First-principles data

When InGaAl5P7 (R3m) is calculated with PET-OMat-S (machine-learned potential), the incompressibility is 78 GPa.
When monoclinic Sc5Se5Si (#12) is calculated with DFT-r2SCAN, the incompressibility is 73 GPa.
When tetragonal IrO6RbTa (#91) is calculated with DFT-r2SCAN, the incompressibility is 118 GPa.
We ran r²SCAN+U on Ba4YMo3O12 (Immm) and found that its incompressibility is 157 GPa.
When PbMn2O6 (P-31m) is calculated with r²SCAN+U, the incompressibility is 184 GPa.
When tetragonal In2MgRh4Sc (#123) is calculated with DFT-r2SCAN, the incompressibility is 159 GPa.
When tetragonal Ba4MgZn (#123) is calculated with HISS, the incompressibility is 13 GPa.
We ran DFT-r2SCAN on triclinic B4La2O9 (#2) and found that its incompressibility is 142 GPa.
When PrLuSe3 (Pnma) is calculated with r²SCAN+rVV10, the incompressibility is 65 GPa.
We ran MACE-MPA-0 (machine-learned potential) on tetragonal Cu9GeHg2 (#123) (with the lattice vectors of Cu9Zn2Ge) and found that its incompressibility is 187 GPa.
We ran r²SCAN+rVV10 on tetragonal STa2 (#129) and found that its incompressibility is 105 GPa.
We ran DFT-r2SCAN on tetragonal Hf3PdRu2 (#123) and found that its incompressibility is 188 GPa.
We ran r²SCAN+rVV10 on orthorhombic Hf3Se (#63) and found that its incompressibility is 132 GPa.
We ran DFT-r2SCAN on orthorhombic AgBa2O3 (#71) and found that its incompressibility is 86 GPa.
When tetragonal Au3Y4Zn (#123) is calculated with PET-OMAD-S (machine-learned potential), the incompressibility is 80 GPa.
When hexagonal BaZn4Zr (#191) is calculated with DFT-r2SCAN, the incompressibility is 60 GPa.
When α-CrO4Sr2 (#139) is calculated with DFT-r2SCAN, the incompressibility is 143 GPa.
When rhombohedral As2HfZr (#166) is calculated with DFT-r2SCAN, the incompressibility is 129 GPa.
We ran r²SCAN+rVV10 on triclinic F13NO2W2 (#2) and found that its incompressibility is 17 GPa.
We ran DFT-r2SCAN on hexagonal GaNi3Y2 (#194) and found that its incompressibility is 116 GPa.
When orthorhombic Ir5Li3NiZn (#38) is calculated with DFT-r2SCAN, the incompressibility is 193 GPa.
When tetragonal Ge2InSr2 (#127) is calculated with DFT-r2SCAN, the incompressibility is 43 GPa.
When YPtBr (P-3m1) is calculated with DFT-r2SCAN, the incompressibility is 19 GPa.
When OsRuRh8 (P2/m) is calculated with SevenNet-0 (machine-learned potential), the incompressibility is 251 GPa.
We ran DFT-PBEsol on orthorhombic GeO4Si (#65) (remark: doubtful: two programs disagree under PBEsol) and found that its incompressibility is 262 GPa.
We ran DFT-PBEsol on orthorhombic Al3InMo2Sc (#42) and found that its incompressibility is 138 GPa.
When Ba2FeGa (R3m) is calculated with MACE-MPA-0 (machine-learned potential), the incompressibility is 16 GPa.
We ran DFT-PBEsol on TaTi3C2N2 (P-6m2) and found that its incompressibility is 289 GPa.
We ran DFT-r2SCAN on orthorhombic Bi3LaO16V4 (#21) and found that its incompressibility is 121 GPa.
We ran DFT-r2SCAN on tetragonal Ge2Mg2Y (#139) and found that its incompressibility is 68 GPa.
We ran DFT-r2SCAN on Ba3Y(BO3)3 (R-3) and found that its incompressibility is 77 GPa.
When orthorhombic Ni2ScYZn (#44) is calculated with DFT-r2SCAN, the incompressibility is 103 GPa.